Simulation summary

## CuZnGaSe₃ [Cm, no. 8], vacant Zn site (Vac_Zn), in the growth that favours it most
r2SCAN with HSE06 band edges results
remark: further charges may be stable
formation energy with Fermi level at valence band top (charge -1): 0.91 eV
formation energy with Fermi level at valence band top (charge -2): 1.54 eV

## BiBO₃ (bismuth orthoborate) [P2₁/c, no. 14], O self-interstitial (Oᵢ), in the growth that favours it most
r2SCAN with HSE06 band edges results
remark: further charges may be stable
formation energy with Fermi level at valence band top (charge 0): 2.50 eV
formation energy with Fermi level at valence band top (charge -1): 3.16 eV
formation energy with Fermi level at valence band top (charge -2): 4.47 eV

## KNbS₂ [P6₃/mmc, no. 194], Cl substitutional on S (Cl_S), in the growth that favours it most
r2SCAN with HSE06 band edges results
formation energy with Fermi level at valence band top (charge +1): 2.11 eV
formation energy with Fermi level at valence band top (charge 0): 2.90 eV
formation energy with Fermi level at valence band top (charge -1): 4.22 eV

## Li₂SrGeS₄ [I4̄2m, no. 121], Li antisite on the Ge site (Li_Ge), in the growth that favours it most
r2SCAN with HSE06 band edges results
formation energy with Fermi level at valence band top (charge +3): 0.46 eV
formation energy with Fermi level at valence band top (charge +2): 0.86 eV
formation energy with Fermi level at valence band top (charge +1): 1.41 eV
formation energy with Fermi level at valence band top (charge 0): 2.78 eV
formation energy with Fermi level at valence band top (charge -1): 3.66 eV
formation energy with Fermi level at valence band top (charge -2): 6.11 eV

## SiS₂ (silicon disulfide) [P2₁/c, no. 14], Mn substitutional on Si (Mn_Si), in the growth that favours it most
r2SCAN+rVV10 with HSE06 band edges results
formation energy with Fermi level at valence band top (charge 0): 1.37 eV
formation energy with Fermi level at valence band top (charge -1): 3.14 eV
formation energy with Fermi level at valence band top (charge -2): 6.13 eV

## Lu₂Si₂O₇ (lutetium pyrosilicate) [C2/m, no. 12], Si self-interstitial (Siᵢ), in the growth that favours it most
r2SCAN with HSE06 band edges results
remark: further charges may be stable
formation energy with Fermi level at valence band top (charge +4): -8.62 eV
formation energy with Fermi level at valence band top (charge +3): -5.55 eV
formation energy with Fermi level at valence band top (charge +2): -3.09 eV
formation energy with Fermi level at valence band top (charge +1): 0.88 eV
formation energy with Fermi level at valence band top (charge 0): 5.35 eV
formation energy with Fermi level at valence band top (charge -1): 10.68 eV

## B-tantalum(V) oxide, Mn substitutional on Ta (Mn_Ta), in the growth that favours it most
r2SCAN with HSE06 band edges results
formation energy with Fermi level at valence band top (charge 0): 2.18 eV
formation energy with Fermi level at valence band top (charge -1): 3.40 eV
formation energy with Fermi level at valence band top (charge -2): 6.30 eV
formation energy with Fermi level at valence band top (charge -3): 9.72 eV

## AsP [C2/m], Ge on P's site, in the growth that favours it most
r2SCAN+rVV10 with HSE06 band edges results
remark: further charges may be stable
formation energy with Fermi level at valence band top (charge +1): 0.15 eV
formation energy with Fermi level at valence band top (charge 0): 0.22 eV
formation energy with Fermi level at valence band top (charge -1): 0.55 eV

## Ba₂P₂Se₆ (barium hexaselenohypodiphosphate) [P2₁/c, no. 14], Cl substitutional on Se (Cl_Se), site 4e at 0.15 0.2 0.96, in the growth that favours it most
r2SCAN+rVV10 with HSE06 band edges results
formation energy with Fermi level at valence band top (charge +1): -0.01 eV
formation energy with Fermi level at valence band top (charge 0): 1.30 eV
formation energy with Fermi level at valence band top (charge -1): 2.83 eV

## tetragonal ordered CuIn0.5Al0.5Se2 [No. 121], Nd incorporated on the In sublattice, growth conditions giving the lowest defect formation energy
r2SCAN with HSE06 band edges results
formation energy with Fermi level at valence band top (charge 0): 1.04 eV

## AgZn₃InS₅ [P1, no. 1], In antisite on the Zn site (In_Zn), site 1a at 0.0 0.19 0.59, in the growth that favours it most
r2SCAN with HSE06 band edges results
formation energy with Fermi level at valence band top (charge +1): -1.21 eV
formation energy with Fermi level at valence band top (charge 0): 1.16 eV
formation energy with Fermi level at valence band top (charge -1): 3.85 eV

## La₂SiO₅ (lanthanum oxyorthosilicate) [C2/c, no. 15], N substitutional on O (N_O), site 8f at 0.2 0.44 0.43, in the growth that favours it most
r2SCAN with HSE06 band edges results
formation energy with Fermi level at valence band top (charge 0): 2.28 eV
formation energy with Fermi level at valence band top (charge -1): 4.46 eV

## BaIn₂O₄ [P2₁/m, no. 11], In antisite on the Ba site (In_Ba), in the growth that favours it most
r2SCAN with HSE06 band edges results
remark: further charges may be stable
formation energy with Fermi level at valence band top (charge +1): -0.72 eV
formation energy with Fermi level at valence band top (charge 0): 1.96 eV
formation energy with Fermi level at valence band top (charge -1): 4.59 eV

## LaAsO4 [I41/a], interstitial As, in the growth that favours it most
r2SCAN with HSE06 band edges results
formation energy with Fermi level at valence band top (charge +5): -6.58 eV
formation energy with Fermi level at valence band top (charge +4): -5.55 eV
formation energy with Fermi level at valence band top (charge +3): -4.32 eV
formation energy with Fermi level at valence band top (charge +2): -0.99 eV
formation energy with Fermi level at valence band top (charge +1): 1.30 eV
formation energy with Fermi level at valence band top (charge 0): 5.79 eV

## ZnSnSbAs [Cc], Zn vacancy, in the growth that favours it most
r2SCAN+rVV10 with HSE06 band edges results
remark: further charges may be stable
formation energy with Fermi level at valence band top (charge +2): 2.54 eV
formation energy with Fermi level at valence band top (charge +1): 2.00 eV
formation energy with Fermi level at valence band top (charge 0): 1.63 eV
formation energy with Fermi level at valence band top (charge -2): 1.79 eV

## Mg₂TeSe [Cm, no. 8], F substitutional on Se (F_Se), site 2a at 0.93 0 0.29, in the growth that favours it most
r2SCAN+rVV10 with HSE06 band edges results
formation energy with Fermi level at valence band top (charge +1): -0.33 eV
formation energy with Fermi level at valence band top (charge 0): 1.87 eV
formation energy with Fermi level at valence band top (charge -1): 4.26 eV

## SnGeTe2 [R3m], interstitial Te, in the growth that favours it most
r2SCAN+rVV10 with HSE06 band edges results
remark: further charges may be stable
formation energy with Fermi level at valence band top (charge 0): 1.43 eV
formation energy with Fermi level at valence band top (charge -1): 1.44 eV
formation energy with Fermi level at valence band top (charge -2): 1.47 eV

## SbSe₂ [C2/m, no. 12], Br substitutional on Se (Br_Se), site 4i at 0.35 0 0.4, in the growth that favours it most
r2SCAN+rVV10 with HSE06 band edges results
remark: further charges may be stable
formation energy with Fermi level at valence band top (charge +1): 0.27 eV
formation energy with Fermi level at valence band top (charge -1): 2.56 eV

## brownmillerite Sr₂In₂O₅, vacant O site (Vac_O), site 8c at 0.02 0.74 0.24, in the growth that favours it most
r2SCAN with HSE06 band edges results
formation energy with Fermi level at valence band top (charge +2): -2.51 eV

## dolomite calcium magnesium carbonate [R3̄, no. 148], interstitial H (Hᵢ), in the growth that favours it most
r2SCAN with HSE06 band edges results
remark: further charges may be stable
formation energy with Fermi level at valence band top (charge +1): -1.54 eV
formation energy with Fermi level at valence band top (charge -1): 5.60 eV

## Sr₂TeF₂ [I4/mmm, no. 139], N substitutional on Te (N_Te), in the growth that favours it most
r2SCAN with HSE06 band edges results
formation energy with Fermi level at valence band top (charge +3): 1.27 eV
formation energy with Fermi level at valence band top (charge 0): 2.66 eV
formation energy with Fermi level at valence band top (charge -1): 4.36 eV

## ZnBeTe₂ [Pmn2₁, no. 31], N substitutional on Te (N_Te), site 2a at 0 0.39 0.27, in the growth that favours it most
r2SCAN+rVV10 with HSE06 band edges results
formation energy with Fermi level at valence band top (charge 0): 3.28 eV
formation energy with Fermi level at valence band top (charge -1): 3.34 eV

## Sr₂PO₃N [Pnma, no. 62], Cl substitutional on O (Cl_O), site 8d at 0.23 0.53 0.33, in the growth that favours it most
r2SCAN with HSE06 band edges results
remark: further charges may be stable
formation energy with Fermi level at valence band top (charge +1): 0.74 eV
formation energy with Fermi level at valence band top (charge 0): 4.10 eV
formation energy with Fermi level at valence band top (charge -1): 7.26 eV

## delta′-strontium metasilicate, Si self-interstitial (Siᵢ), in the growth that favours it most
r2SCAN with HSE06 band edges results
formation energy with Fermi level at valence band top (charge +4): -9.17 eV
formation energy with Fermi level at valence band top (charge +3): -5.65 eV
formation energy with Fermi level at valence band top (charge +2): -3.42 eV
formation energy with Fermi level at valence band top (charge +1): 0.89 eV
formation energy with Fermi level at valence band top (charge 0): 5.33 eV
formation energy with Fermi level at valence band top (charge -1): 10.13 eV

## La₄Bi₂O₉ [P1, no. 1], Mg substitutional on La (Mg_La), site 1a at 0 0 0, in the growth that favours it most
r2SCAN with HSE06 band edges results
remark: further charges may be stable
formation energy with Fermi level at valence band top (charge 0): 1.42 eV
formation energy with Fermi level at valence band top (charge -1): 2.53 eV

## CuTiPSe₅ [P1̄, no. 2], vacant Ti site (Vac_Ti), site 2i at 0.23 0.5 0.5, in the growth that favours it most
r2SCAN+rVV10 with HSE06 band edges results
remark: further charges may be stable
formation energy with Fermi level at valence band top (charge -4): 5.21 eV

## monoclinic Y₄Al₂O₉, Mg substitutional on Y (Mg_Y), site 4e at 0.41 0.63 0.06, in the growth that favours it most
r2SCAN with HSE06 band edges results
remark: further charges may be stable
formation energy with Fermi level at valence band top (charge +1): 1.83 eV
formation energy with Fermi level at valence band top (charge 0): 2.17 eV
formation energy with Fermi level at valence band top (charge -1): 3.74 eV

## Zn3BeSe4 [P-43m], interstitial Se, in the growth that favours it most
r2SCAN with HSE06 band edges results
formation energy with Fermi level at valence band top (charge +2): 1.76 eV
formation energy with Fermi level at valence band top (charge +1): 2.00 eV
formation energy with Fermi level at valence band top (charge 0): 2.47 eV
formation energy with Fermi level at valence band top (charge -2): 7.46 eV

## BaTe₂ (barium ditelluride) [I4/mcm, no. 140], N substitutional on Te (N_Te), in the growth that favours it most
r2SCAN+rVV10 with HSE06 band edges results
formation energy with Fermi level at valence band top (charge 0): 4.42 eV
formation energy with Fermi level at valence band top (charge -1): 4.66 eV

## Ba₂Si (dibarium silicide) [Pnma, no. 62], C substitutional on Si (C_Si), in the growth that favours it most
r2SCAN with HSE06 band edges results
remark: further charges may be stable
formation energy with Fermi level at valence band top (charge +3): 1.54 eV
formation energy with Fermi level at valence band top (charge +2): 1.20 eV
formation energy with Fermi level at valence band top (charge +1): 1.32 eV

## cobalt triphosphide skutterudite, As substitutional on P (As_P), in the growth that favours it most
r2SCAN with HSE06 band edges results
formation energy with Fermi level at valence band top (charge 0): 0.18 eV

## PdF4 [Fdd2], O on F's site, site 16b at 0.11 0.09 0.26, in equilibrium with the phases into which the crystal would decompose
r2SCAN with HSE06 band edges results
formation energy with Fermi level at valence band top (charge +1): 1.76 eV
formation energy with Fermi level at valence band top (charge 0): 2.29 eV
formation energy with Fermi level at valence band top (charge -1): 4.88 eV